Simulation summary

Compound  Space group  Method  Volume of the conventional unit cell [Å³]  Number of formula units Z
Ir$_{6}$Sr$_{4}$O$_{19}$  I23  r2SCAN meta-GGA  797.5  2